Computed values

hexagonal La3MgAlS7 (P63) by r2SCAN → isochoric heat capacity (50 K) 67 J/(mol K), isochoric heat capacity (100 K) 160 J/(mol K), isochoric heat capacity (200 K) 244 J/(mol K), isochoric heat capacity (298 K) 271 J/(mol K), isochoric heat capacity (600 K) 292 J/(mol K), isochoric heat capacity (1000 K) 296 J/(mol K)
hexagonal TiBiS2 (P-6m2), keeping the TiBiSe2 lattice by PBEsol+DMFT → electronic heat capacity coefficient γ 16.480 mJ/(mol K²)
α-divanadium carbide (V2C) by r2SCAN → isochoric heat capacity (50 K) 3.9 J/(mol K), isochoric heat capacity (100 K) 19.8 J/(mol K), isochoric heat capacity (200 K) 42.6 J/(mol K), isochoric heat capacity (298 K) 54.9 J/(mol K), isochoric heat capacity (600 K) 68.4 J/(mol K), isochoric heat capacity (1000 K) 72.3 J/(mol K); vs measured: heat capacity 55.9 J/(mol K) (α, 298.15 K)
orthorhombic BaPtZn2 (Cmcm) by r2SCAN → energy above hull 0.0 meV/atom, cohesive energy 3.27 eV/atom, states at Fermi level 0.44 per eV per atom, unenhanced Sommerfeld coefficient 4.12 mJ/(mol K²), density 8.22 g/cm³, formation energy with spin-orbit coupling -0.583 eV/atom